When orthorhombic WTiB (Cmcm) (gap: HSE06) is calculated with an index that was given by hand (remark: with an index that was given by hand), the mask-induced best-focus difference between two pitches is 11.5 nm, the thickness giving an optical density (OD) of 3 at a wavelength of 193 nm is 41 nm, the contrast of the reticle's dense line/space pattern is 91.1 %, the refractive index n of the film at 193 nm is 1.26 and the film extinction coefficient at 193 nm is 2.69.